DFT results

HSE06 predicts that rhombohedral ordered Hg₀.₇₅Zn₀.₂₅S₀.₂₅Te₀.₇₅ (R3m) has a volume of the conventional unit cell (hexagonal axes) of 747.9 Å³ and a number of atoms in the cell of 24.